With HSE06 hybrid DFT, we obtain for LaMoO₄ (I4₁/amd, no. 141) (remark: another spin order may be lower) a total moment μ_tot of 1.00 μB per formula unit.
With r2SCAN meta-GGA, we obtain for Li₃CrFe₄O₈ (C2/m, no. 12) a total moment μ_tot of 2.10 μB per formula unit.
Calculations on Ta₅N₆ (P6₃/mcm, no. 193) with r2SCAN meta-GGA yield a total moment μ_tot of 0.00 μB per formula unit.
Calculations on Y5Mn2Te2 (Cmcm) with r2SCAN+rVV10 yield a total moment μ_tot of 0.00 μB per formula unit.
With DFT-LDA, we obtain for Mn2OsSn (F-43m) (remark: doubtful; another spin order may be lower) a total moment μ_tot of 2.04 μB per formula unit.
With r2SCAN meta-GGA, we obtain for As₂O₅ (P2₁2₁2₁, no. 19) a total moment μ_tot of 0.00 μB per formula unit.
With r2SCAN meta-GGA, we obtain for Mo₃Ge₂Si₄ (P4/nmm, no. 129) a total moment μ_tot of 0.00 μB per formula unit.
With rev-vdW-DF2, we obtain for Ge₃As₂Te₆ (R-3m, no. 166) a total moment μ_tot of 0.00 μB per formula unit.
With r2SCAN meta-GGA, we obtain for La₂In (P-6m2, no. 187) a total moment μ_tot of 0.00 μB per formula unit.
With r2SCAN meta-GGA, we obtain for NaEu₃Ti₄O₁₂ (Pm, no. 6) a total moment μ_tot of 20.0 μB per formula unit.
With DFT (PBEsol), we obtain for FeCoB₂ (Pmn2₁, no. 31) a total moment μ_tot of 1.10 μB per formula unit.
Calculations on Sr₆Ni₂AsCl₅ (I4/mmm, no. 139) with r2SCAN+rVV10 yield a total moment μ_tot of 0.00 μB per formula unit.
Calculations on BeB2C2 (Pmmn) with r2SCAN meta-GGA yield a total moment μ_tot of 0.00 μB per formula unit.
Calculations on FeCoTi₂ (Fm-3m, no. 225) with DFT (PBEsol) yield a total moment μ_tot of 0.87 μB per formula unit.
With r2SCAN meta-GGA, we obtain for GeNbS₂ (P-6m2, no. 187) a total moment μ_tot of 0.00 μB per formula unit.
With r2SCAN meta-GGA, we obtain for Nb₂Ge (Pnnm, no. 58) a total moment μ_tot of 0.00 μB per formula unit.